DFT results

Ba3CrN4 (space group No. 62) / r2SCAN shifted to the HSE06 gap / refractive index along the a axis at 589 nm: 2.74 / RI at 589 nm (along b): 2.75 / index of refraction for c-polarized light (589 nm): 2.71
Ac2NiOsO8 (space group P-1) / HSE / calculated Eg^dir: 1.17 eV / calculated electronic band gap Eg with SOC included: 1.08 eV
InGaWO6 (space group No. 163) / r²SCAN / vibrational frequency with the highest IR intensity: 258 1/cm / intensity of the strongest infrared line: 2809 km/mol / IR intensity summed over all modes: 10279 km/mol / maximum polar-mode LO frequency ωLO: 761 1/cm
perovskite CrPuO3 / r²SCAN / size of the spin moment per chromium atom with spin-orbit interaction included: 2.31 Bohr magnetons / size of the spin moment per plutonium atom with spin-orbit interaction included: 4.24 Bohr magnetons